Computed values

Task: estimate the GAM result for MoPtNi2 (I-4m2).
Answer: unit cell volume 105.1 Å³ and number of formula units Z 2

Q: What does r²SCAN give for B$_2$AsP (P$\bar{4}$m2)?
A: The unit cell volume (Z = 1) is 50.53 Å³.

Task: estimate the GGA-PBEsol result for Hf$_4$SnC$_3$ (P6$_3$/mmc).
Answer: unit cell volume 234.8 Å³ and number of atoms in the cell 16

Q: What does rev-vdW-DF2 give for BP (P6$_3$/mmc)?
A: The unit cell volume is 63.99 Å³ and the number of atoms in the cell is 4.

Task: estimate the r²SCAN result for Ta$_2$CrMo$_2$Fe (C2/m) (remark: doubtful).
Answer: unit cell volume (12 atoms) 184.5 Å³

Task: estimate the GGA-PBEsol result for Sr$_2$Mg$_3$GaSn$_4$ (P$\bar{4}$m2).
Answer: unit cell volume (Z = 1) 270.4 Å³ and volume per atom 27.04 Å³

Q: What does GGA-PBEsol give for Cu$_2$GaAlO$_4$ (Pc)?
A: The unit cell volume is 180.7 Å³ and the number of formula units Z is 2.

Task: estimate the PBEsol+D3(BJ) result for ZnSe (P63mc).
Answer: unit cell volume 435.5 Å³, number of atoms in the cell 20 and volume per atom 21.77 Å³

Q: What does r²SCAN give for Ca$_2$N$_2$Cl (C2/c)?
A: The unit cell volume is 338.0 Å³ and the number of atoms in the cell is 20.

Q: What does GGA-PBE give for HfZrTi2Se8 (Cmm2)?
A: The unit cell volume is 598.7 Å³ and the number of atoms in the cell is 24.

Task: estimate the LDA result for ordered Cd$_{0.25}$Hg$_{0.25}$Zn$_{0.5}$Se$_{0.75}$Te$_{0.25}$ (P1).
Answer: unit cell volume (8 atoms) 207.6 Å³

Q: What does GGA-PBE give for ordered Al$_{0.25}$In$_{0.75}$P (P$\bar{4}$3m)?
A: The unit cell volume is 198.3 Å³ and the number of atoms in the cell is 8.